Ti2NCl2 in R-3m
functional: rev-vdW-DF2
magnetic moment: 0.00 μB/formula unit

CaNiOsSi2 in I-4m2
functional: r2SCAN+rVV10
magnetic moment: 0.00 μB/formula unit

CoNiO3 in R-3
functional: DFT-r2SCAN
magnetic moment: 1.0 μB/formula unit

Pt3GaGe5 in Pmn2_1
functional: DFT-r2SCAN
magnetic moment: 0.00 μB/formula unit